Computed values

BiTeSe (space group C2/m); r2SCAN+rVV10 (remark: elastically unstable); single-crystal elastic constant C46 -3.2 GPa
CaLa₂HfAs₄ (space group P2/m); r2SCAN+rVV10; single-crystal elastic constant C46 19.3 GPa
Cs2NaAs (space group P63/mmc); r2SCAN+rVV10; single-crystal elastic constant C11 28.3 GPa; single-crystal elastic constant C12 11.4 GPa; single-crystal elastic constant C13 10.3 GPa; single-crystal elastic constant C33 15.7 GPa; single-crystal elastic constant C44 11.1 GPa
Ba₄Ga₃Si (space group Pmm2); r2SCAN; single-crystal elastic constant C44 14.8 GPa; single-crystal elastic constant C55 11.8 GPa; single-crystal elastic constant C66 25.3 GPa
SrPdGa₃ (space group Cmcm); r2SCAN; single-crystal elastic constant C44 42.6 GPa; single-crystal elastic constant C55 60.5 GPa; single-crystal elastic constant C66 34.3 GPa
Y2AgS (space group Cmcm); r2SCAN; single-crystal elastic constant C44 39.6 GPa; single-crystal elastic constant C55 58.8 GPa; single-crystal elastic constant C66 13.1 GPa
Sr₂PdGa₃Al₄ (space group P4̄m2); r2SCAN; single-crystal elastic constant C11 107 GPa; single-crystal elastic constant C12 36.3 GPa; single-crystal elastic constant C13 49.1 GPa; single-crystal elastic constant C33 114 GPa; single-crystal elastic constant C44 31.0 GPa; single-crystal elastic constant C66 35.2 GPa
C₁₆H₁₂Mn₃N₂O₁₆ (space group P1̄); r2SCAN+rVV10; single-crystal elastic constant C44 35.1 GPa; single-crystal elastic constant C55 7.4 GPa; single-crystal elastic constant C66 12.2 GPa; single-crystal elastic constant C14 2.9 GPa; single-crystal elastic constant C15 -2.0 GPa; single-crystal elastic constant C16 0.8 GPa
La₂Co₂Sn₂C (space group C2/m); r2SCAN; single-crystal elastic constant C44 37.6 GPa; single-crystal elastic constant C55 42.8 GPa; single-crystal elastic constant C66 37.3 GPa; single-crystal elastic constant C15 -10.5 GPa; single-crystal elastic constant C25 6.6 GPa; single-crystal elastic constant C35 6.4 GPa
Sr₂AgZn (space group P2₁/m); r2SCAN; single-crystal elastic constant C44 13.1 GPa; single-crystal elastic constant C55 10.7 GPa; single-crystal elastic constant C66 15.3 GPa; single-crystal elastic constant C15 3.9 GPa; single-crystal elastic constant C25 1.0 GPa; single-crystal elastic constant C35 -3.0 GPa
LaMgZn2Si2 (space group P-3m1); r2SCAN; single-crystal elastic constant C11 128 GPa; single-crystal elastic constant C12 57.3 GPa; single-crystal elastic constant C13 59.2 GPa; single-crystal elastic constant C33 98.3 GPa; single-crystal elastic constant C44 56.7 GPa; single-crystal elastic constant C14 17.7 GPa
ZrTaNi₂ (space group Amm2); r2SCAN; single-crystal elastic constant C11 269 GPa; single-crystal elastic constant C12 159 GPa; single-crystal elastic constant C13 145 GPa; single-crystal elastic constant C22 242 GPa; single-crystal elastic constant C23 121 GPa; single-crystal elastic constant C33 273 GPa
Ho₃Pd₄Ge₄ (space group Immm); r2SCAN; single-crystal elastic constant C11 200 GPa; single-crystal elastic constant C12 90.1 GPa; single-crystal elastic constant C13 80.0 GPa; single-crystal elastic constant C22 218 GPa; single-crystal elastic constant C23 74.8 GPa; single-crystal elastic constant C33 219 GPa
Mg5Ag4Zn2 (space group P-1); r2SCAN; single-crystal elastic constant C45 -0.4 GPa; single-crystal elastic constant C46 0.0 GPa; single-crystal elastic constant C56 13.1 GPa
ZrAg₅ (space group C2/m); r2SCAN; single-crystal elastic constant C44 45.0 GPa; single-crystal elastic constant C55 30.9 GPa; single-crystal elastic constant C66 22.9 GPa; single-crystal elastic constant C15 -8.7 GPa; single-crystal elastic constant C25 -8.0 GPa; single-crystal elastic constant C35 16.9 GPa
Mg2TeSe (space group I-42d); r2SCAN+rVV10; single-crystal elastic constant C11 55.8 GPa; single-crystal elastic constant C12 38.6 GPa; single-crystal elastic constant C13 38.7 GPa; single-crystal elastic constant C33 55.4 GPa; single-crystal elastic constant C44 22.2 GPa; single-crystal elastic constant C66 21.7 GPa